Simulation summary

According to PBEsol, harmonic, trigonal NaCaYF₆ (P3, No. 143) has a PBEsol first phonon gap edge ratio (upper/lower, 1 if gapless) of 1, a phonon zero-point energy (ZPE) with the PBEsol functional of 47.2 meV atom⁻¹ and a S_vib (298 K, PBEsol) of 211.5 J/(mol K).